Calculations on BaSrLaRuO6 in R3 (+3% uniaxial strain along [11-20], other dimensions held) with r2SCAN meta-GGA (remark: not the ground state) yield a largest spin moment on one atom of 1.830 μB, an energy relative to the unstrained cell of 8.508 meV/atom and a uniaxial stress, positive in tension of 5.799 GPa. With r2SCAN+rVV10, we obtain for NpY2Tl3S6 in C2/m a mean Bader basin volume (Tl) of 29.7 Å³, a mean Bader basin volume (Y) of 14.6 Å³, a mean Bader basin volume (Np) of 20.8 Å³ and a mean Bader basin volume (S) of 29.3 Å³.